DFT results

[GGA-PBEsol] NpN₂ (Fm3̄m): elastic modulus C12 = 145.6 GPa, elastic modulus C44 = 73.96 GPa, largest single-site spin moment (m_max) = 1.067 Bohr magnetons, Poisson's ratio (Hill) = 0.323, longitudinal sound velocity vl (polycrystalline) = 5.640 km s⁻¹, isotropic aggregate VS = 2.884 km s⁻¹